## CaCuSeF in P4/nmm
r2SCAN results
formation energy: -2.22 eV per atom

## CuSiO in Cmcm
r2SCAN results
formation energy: -1.19 eV per atom

## IrTe6Cl3 in R-3c
r2SCAN+rVV10 results
formation energy: -0.46 eV per atom

## Ir2FeAl in P4/mmm
r2SCAN results
formation energy: -0.60 eV per atom

## Li6PO5I in F-43m
r2SCAN results
formation energy: -2.27 eV per atom

## YRhAuCu in Pmmm
r2SCAN results
formation energy: -0.56 eV per atom

## MgCd2Te3 in Imm2
r2SCAN results
formation energy: -0.73 eV per atom

## Y6AuBr10 in P-1
r2SCAN+rVV10 results
formation energy: -1.79 eV per atom